{"formula": "SrCa4(PO4)3F", "sg": "P63", "case": "at 600 K", "xc": "r2SCAN", "wavenumber below which modes carry 50% of the heat in a polycrystal with 100 nm grains [cm-1]": 66, "wavenumber below which modes carry 90% of the heat in a polycrystal with 100 nm grains [cm-1]": 328}
{"formula": "Tl₃Ce₂NpSe₆", "sg": "C2/m", "xc": "r²SCAN+rVV10", "minimum Np–Se interatomic distance [angstrom]": 2.94, "minimum Ce–Se interatomic distance [angstrom]": 2.98, "minimum Tl–Se interatomic distance [angstrom]": 3.31}